Calculated properties

We ran rev-vdW-DF2 on copper hafnium telluride (Cu$_3$HfTe$_4$) (#11) and found that its net moment is 0.00 μB per atom.

When hafnium cobalt arsenide (Hf$_5$CoAs$_3$) (#62) is calculated with r2SCAN, the net moment is 0.00 μB per atom.

When plutonium magnesium hydride (PuMg$_2$H$_7$) (#92) is calculated with r2SCAN, the net moment is 0.50 μB per atom.

When aluminum orthoborate (#9) is calculated with r2SCAN, the net moment is 0.00 μB per atom.

We ran r2SCAN+U on KHg2UCl6 (Fm-3m) and found that its net moment is 0.10 μB per atom.

We ran PBEsol on neptunium selenide (Np$_2$Se$_5$) (#137) (remark: doubtful: the k-mesh, or the interpolation on it, may be too coarse) and found that its net moment is 0.90 μB per atom.

When calcium tin oxide (Ca$_9$Sn$_3$O$_2$) (#164) is calculated with r2SCAN, the net moment is 0.00 μB per atom.

We ran r2SCAN+rVV10 on K2CdSiO4 (Pca21) and found that its net moment is 0.00 μB per atom.

When BaVO3 (Pm-3m) is calculated with r2SCAN, the net moment is 0.20 μB per atom.

We ran r2SCAN on scandium iron germanide (Sc$_3$Fe$_4$Ge$_4$) (#71) and found that its net moment is 0.00 μB per atom.

When Th$_3$AsN$_3$ (#148) is calculated with HSE06, the net moment is 0.00 μB per atom.

When η-Fe$_3$Nb$_3$N (#227) is calculated with r2SCAN, the net moment is 1.00 μB per atom.

When Y$_2$HfFe$_9$ intermetallic (#166) is calculated with r2SCAN, the net moment is 1.59 μB per atom.

When 9R-barium manganite is calculated with r2SCAN+U, the net moment is 0.00 μB per atom.

We ran r2SCAN on yttrium molybdenum nitride (YMo$_2$N$_5$) (#2) (remark: the magnetic order is undecided) and found that its net moment is 0.01 μB per atom.

We ran r2SCAN on CrAg$_2$S$_2$F (#164) and found that its net moment is 0.00 μB per atom.

When (NO)(AsF6) (Pa-3) is calculated with r2SCAN+rVV10, the net moment is 0.00 μB per atom.

When potassium radium copper fluoride (KRaCuF$_6$) (#149) is calculated with r2SCAN, the net moment is 0.00 μB per atom.

We ran r2SCAN on aragonite-type praseodymium borate (remark: 4f moments left out) and found that its net moment is 0.00 μB per atom.

We ran rVV10 on iron gallium sulfide (Fe$_2$Ga$_2$S$_5$) (#164) (+2.4% uniaxial deformation along [11$\bar{2}$0]) (remark: not the ground state) and found that its net moment is 0.79 μB per atom.

We ran r2SCAN+rVV10 on Sb$_8$Se$_3$S$_9$ (#2) and found that its net moment is 0.00 μB per atom.

When yttrium chromium neptunium oxide (YCrNpO$_6$) (#163) is calculated with r2SCAN+U, the net moment is 0.44 μB per atom.

When indium chromium telluride (In$_2$CrTe$_4$) (#12) is calculated with HSE06+D3 (remark: the magnetic order is undecided), the net moment is 0.00 μB per atom.

When mercury iron plutonium oxide (HgFePuO$_6$) (#163) is calculated with r2SCAN+U, the net moment is 0.67 μB per atom.

We ran HSE06 on lanthanum rhenium oxide (La$_2$Re$_3$O$_9$) (#165) and found that its net moment is 0.00 μB per atom.

When FeAs2O6 (P-31m) is calculated with r2SCAN, the net moment is 0.00 μB per atom.

When samarium manganese silicide (SmMn$_2$Si$_2$) (#139) is calculated with r2SCAN (remark: 4f moments left out), the net moment is 0.00 μB per atom.

We ran r2SCAN+U on potassium tantalum molybdenum oxide (K$_3$Ta$_2$MoO$_9$) (#12) and found that its net moment is 0.00 μB per atom.

When NiPt$_2$Cu$_3$ intermetallic (#47) is calculated with rMS-RPBEl, the net moment is 0.21 μB per atom.

When Fe3N3H2 (Cm) is calculated with r2SCAN, the net moment is 0.00 μB per atom.

When tetragonal cesium superoxide is calculated with HSE06 (remark: in its own antiferromagnetic order), the net moment is 0.00 μB per atom.

We ran r2SCAN+U on NiHfB$_2$O$_6$ (#148) and found that its net moment is 0.00 μB per atom.